| formula | space group | method | remark | result |
|---|---|---|---|---|
| NiBa2SeO6 | Fm-3m, cubic | r2SCAN | not the ground state | unit cell volume (Z = 4) 501.7 Å³ |
| molybdenum oxydichloride (MoOCl2) | C2/m, monoclinic | PBE+U | - | cell volume V (16 atoms) 387.0 Å³ |
| cubic perovskite barium iridate | - | PBE | - | unit cell volume (Z = 1) 67.97 Å³ |
| claudetite (arsenic trioxide) | P2_1/c, monoclinic | r2SCAN+rVV10 | - | volume of the conventional unit cell 306.4 Å³; number of atoms in the cell 20 |
| Pd2Pt2Ca2P3 | I-4m2, tetragonal | PBEsol | - | unit-cell volume 314.8 Å³; number of formula units Z 2; volume per atom 17.49 Å³ |
| Ge2C3 | R-3m, rhombohedral | PBE | - | cell volume V (hexagonal axes, Z = 6) 334.1 Å³; volume per atom 11.13 Å³ |
| Yb2CN2Cl2 | C2/m, monoclinic | r2SCAN | - | unit-cell volume 240.7 Å³; number of formula units Z 2 |
| Co2Cs2Se2Cl | I4/mmm, tetragonal | r2SCAN+rVV10 | - | unit cell volume (14 atoms) 359.4 Å³; volume per atom 25.67 Å³ |
| Y4Te3Se2S2 | C2, monoclinic | MACE-MPA-0 (machine-learned potential) | - | conventional cell volume 643.5 Å³; number of atoms in the cell 22; volume per atom 29.25 Å³ |
| NbTl3Se4 | I-43m, cubic | PET-MAD-S 1.6 (machine-learned potential) | - | volume of the unit cell 506.3 Å³; number of atoms in the cell 16 |
| Y6CO5 | C2/m, monoclinic | r2SCAN | - | unit cell volume (Z = 2) 342.0 Å³ |
| CuNi2Nb | I4/mmm, tetragonal | LDA | - | unit-cell volume 96.21 Å³; number of formula units Z 2; volume per atom 12.03 Å³ |
| Sc4SiTe3 | I4/mmm, tetragonal | PBEsol | - | unit cell volume 374.0 Å³; number of atoms in the cell 16 |
| schreibersite (triiron phosphide) | - | optB88-vdW | - | cell volume V 358.1 Å³; number of atoms in the cell 32 |
| Al2TaTi3C2 | P3m1, trigonal | HSE06 | - | unit-cell volume 110.4 Å³; number of atoms in the cell 8 |
| vanadium diphosphide (VP2) | C2/m, monoclinic | PBEsol | - | conventional cell volume 160.3 Å³; number of formula units Z 4 |